Computed values

hexagonal Mg₆IrAl₂ in P-62m, No. 189 by r2SCAN, for the best-conducting or the mean polarisation -> energy ħω_pl of the lowest plasma resonance (highest-conductivity or mean polarisation) 12.32 eV
orthorhombic PdGaAl in Pnma, No. 62, wavelength: 633, thickness: 10 by PBEsol, for the best-conducting or the mean polarisation -> energy ħω_pl of the lowest plasma resonance (highest-conductivity or mean polarisation) 15.85 eV
orthorhombic Li₂PbSn₂ in Cmmm, No. 65 by r2SCAN, for the best-conducting or the mean polarisation -> energy ħω_pl of the lowest plasma resonance (highest-conductivity or mean polarisation) 13.14 eV
cubic Sc₃CSb in Pm-3m, No. 221 by r2SCAN, for the best-conducting or the mean polarisation (remark: above a zero of ε1 at 0.74 eV that is too damped to count) -> energy ħω_pl of the lowest plasma resonance (highest-conductivity or mean polarisation) 15.65 eV
monoclinic SrSb₂SeF in P2₁/m, No. 11 by r2SCAN, for the best-conducting or the mean polarisation (remark: above a zero of ε1 at 0.20 eV that is too damped to count) -> energy ħω_pl of the lowest plasma resonance (highest-conductivity or mean polarisation) 14.76 eV
hexagonal Ti₂TlC in P6₃/mmc, No. 194, wavelength: 633, thickness: 10 by r2SCAN, for the best-conducting or the mean polarisation -> energy ħω_pl of the lowest plasma resonance (highest-conductivity or mean polarisation) 12.17 eV
In4SiP in P-3m1 by r2SCAN, for the best-conducting or the mean polarisation -> energy ħω_pl of the lowest plasma resonance (highest-conductivity or mean polarisation) 12.75 eV
tetragonal CsNa₄Bi₄ in P4/mmm, No. 123 by r2SCAN+rVV10, for the best-conducting or the mean polarisation -> energy ħω_pl of the lowest plasma resonance (highest-conductivity or mean polarisation) 3.68 eV
tetragonal Cs₄Te₂Cl₃ in P4/mmm, No. 123 by r2SCAN+rVV10, for the best-conducting or the mean polarisation -> energy ħω_pl of the lowest plasma resonance (highest-conductivity or mean polarisation) 2.79 eV
cubic Li₆Co₇Al₁₆ in Fm-3m, No. 225 by r2SCAN, for the best-conducting or the mean polarisation (remark: above a zero of ε1 at 1.89 eV that is too damped to count) -> energy ħω_pl of the lowest plasma resonance (highest-conductivity or mean polarisation) 16.45 eV
tetragonal SrPd₂As₂ in I4/mmm, No. 139, wavelength: 633, thickness: 10 by PBEsol, for the best-conducting or the mean polarisation -> energy ħω_pl of the lowest plasma resonance (highest-conductivity or mean polarisation) 3.31 eV
trigonal Li₂AuAl₃ in P3m1, No. 156, wavelength: 300, thickness: 10 by PBEsol, for the best-conducting or the mean polarisation -> energy ħω_pl of the lowest plasma resonance (highest-conductivity or mean polarisation) 13.81 eV
A15 Nb₃Te by r2SCAN+rVV10, for the best-conducting or the mean polarisation -> energy ħω_pl of the lowest plasma resonance (highest-conductivity or mean polarisation) 20.68 eV
BaBePb3 in Pm-3m by r2SCAN, for the best-conducting or the mean polarisation -> energy ħω_pl of the lowest plasma resonance (highest-conductivity or mean polarisation) 10.05 eV
cubic LiPtAl₂ in Fm-3m, No. 225, wavelength: 800, thickness: 10 by PBEsol, for the best-conducting or the mean polarisation -> energy ħω_pl of the lowest plasma resonance (highest-conductivity or mean polarisation) 2.09 eV
tetragonal CsNbPt in P4/nmm, No. 129 by r2SCAN, for the best-conducting or the mean polarisation (remark: above a zero of ε1 at 1.64 eV that is too damped to count) -> energy ħω_pl of the lowest plasma resonance (highest-conductivity or mean polarisation) 9.27 eV
cubic CsRaSn₄ in F-43m, No. 216 by r2SCAN, for the best-conducting or the mean polarisation -> energy ħω_pl of the lowest plasma resonance (highest-conductivity or mean polarisation) 10.12 eV
orthorhombic BaMg₄Si₂ in Cmmm, No. 65 by r2SCAN+rVV10, for the best-conducting or the mean polarisation (remark: above a zero of ε1 at 1.63 eV that is too damped to count) -> energy ħω_pl of the lowest plasma resonance (highest-conductivity or mean polarisation) 11.93 eV
rhombohedral In₂NbS₂ in R3m, No. 160, wavelength: 633, thickness: 10 by r2SCAN, for the best-conducting or the mean polarisation -> energy ħω_pl of the lowest plasma resonance (highest-conductivity or mean polarisation) 4.30 eV
tetragonal HfSiTe (hafnium silicon telluride) in P4/nmm, No. 129 by r2SCAN, for the best-conducting or the mean polarisation -> energy ħω_pl of the lowest plasma resonance (highest-conductivity or mean polarisation) 18.60 eV
rhombohedral CaMgC₃P in R-3m, No. 166 by r2SCAN+rVV10, for the best-conducting or the mean polarisation -> energy ħω_pl of the lowest plasma resonance (highest-conductivity or mean polarisation) 8.65 eV
tetragonal YCu₂Sn₂ in P4/nmm, No. 129 by r2SCAN, for the best-conducting or the mean polarisation -> energy ħω_pl of the lowest plasma resonance (highest-conductivity or mean polarisation) 13.50 eV
Ta2N3 in P-4m2, wavelength: 633, thickness: 10 by PBEsol, for the best-conducting or the mean polarisation -> energy ħω_pl of the lowest plasma resonance (highest-conductivity or mean polarisation) 1.21 eV, photon energy for an interband contribution of 1 to the imaginary permittivity (light polarized along the best-conducting direction or polarization-averaged) 1.23 eV
tetragonal BaIr₂P₂ in I4/mmm, No. 139 by r2SCAN+rVV10, for the best-conducting or the mean polarisation (remark: above a zero of ε1 at 0.97 eV that is too damped to count) -> energy ħω_pl of the lowest plasma resonance (highest-conductivity or mean polarisation) 17.04 eV